Computed values

monoclinic NaScTi2O6 in Pc, No. 7 / DFT (r2SCAN) / conventional cell volume (Z = 4) 417.6 Å³
SnSSe in R3m / optB88-vdW / conventional cell volume (hexagonal axes) 220.2 Å³ / number of formula units Z 3
cubic Cs2NaInBr6 in Fm-3m, No. 225 / DFT (PBEsol) / conventional cell volume (Z = 4) 1359 Å³ / volume per atom 33.98 Å³
Ca6Mg2N in Fm-3m / BEEF-vdW / conventional cell volume (Z = 4) 1113 Å³
C32H40N2O4 in P1 / r2SCAN+rVV10 / conventional cell volume (Z = 1) 648.2 Å³
tetragonal Ta2Pd3 in I4/mmm, No. 139 / SevenNet-l3i5 (machine-learned potential) / conventional cell volume 162.7 Å³ / number of formula units Z 2
KNbSe3 in Pm-3m / DFT (LDA) / conventional cell volume (5 atoms) 125.3 Å³
Ga2PN in P4/mmm / hybrid DFT (HSE06) / conventional cell volume (4 atoms) 52.96 Å³
ScSe2 in P4/nmm / PET-OMat-S (machine-learned potential) / conventional cell volume (Z = 2) 123.5 Å³
tetragonal Y4InS3 in I4/mmm, No. 139 / DFT (r2SCAN) / conventional cell volume (16 atoms) 375.6 Å³
BaSr2MgTe4 in P2/m / DFT (PBEsol) / conventional cell volume 282.2 Å³ / number of atoms in the cell 8 / volume per atom 35.28 Å³
Ba2CaZrH2O4 in P4/mbm / HSEsol / conventional cell volume (Z = 2) 302.6 Å³
trigonal TiNb2Al9 in P-3m1, No. 164 / PET-OMAD-S (machine-learned potential) / conventional cell volume (12 atoms) 186.1 Å³
tetragonal La3PdNi2 in P4/mmm, No. 123 / DFT (PBEsol) / conventional cell volume (Z = 1) 131.2 Å³ / volume per atom 21.87 Å³
TiMo4B15 in R3m / DFT (PBE) / conventional cell volume (hexagonal axes) 505.2 Å³ / number of atoms in the cell 60 / volume per atom 8.420 Å³
zinc-blende AlSb / PET-MAD-S 1.6 (machine-learned potential) / conventional cell volume 236.5 Å³ / number of formula units Z 4